crystal  symmetry  theory  remark  total spin moment per formula unit [μB]
orthorhombic chromium rhodium tungsten oxide (Cr2RhWO8)  Cmmm, No. 65  r2SCAN+U  -  0.00
orthorhombic potassium selenide (K2Se5)  P2_12_12_1, No. 19  r2SCAN+rVV10  -  0.00
triclinic Zn3V4P6O24  P-1, No. 2  r2SCAN+U  -  0.00
γ-AlBaF5  -  r2SCAN+rVV10  -  0.00
tetragonal actinium protactinium molybdenum oxide (AcPaMo2O8)  I-4, No. 82  r2SCAN+U  -  4.00
Li2AuO2  C2/m  r²SCAN  -  0.00
rhombohedral ScAsO3  R3m, No. 160  HSE  -  0.00
monoclinic Fe-Pd-Pt compound Fe2Pd5Pt2  C2/m, No. 12  r²SCAN  -  9.33
perovskite ErLaO3  -  HSE  4f moments left out  0.00
cubic beryllium nickel germanide (Be6Ni7Ge2)  Fd-3m, No. 227  GGA-PBE  -  0.00
Mn6P2Se3  R3m  r2SCAN+rVV10  -  0.00
tetragonal Sc-Pt-Cu compound ScPtCu  P4/nmm, No. 129  r²SCAN  -  0.00
orthorhombic VLi2OF5  Imm2, No. 44  r2SCAN+rVV10  -  0.00
tetragonal cesium cobalt phosphide (CsCo2P2)  I4/mmm, No. 139  r²SCAN  the magnetic order is undecided  0.00
cubic Nb-Pt-Cd compound Nb6PtCd  Pm-3, No. 200  r²SCAN  -  0.00
rhombohedral tungsten manganese carbide (W3Mn20C6)  R-3m, No. 166  r²SCAN  the magnetic order is undecided  0.00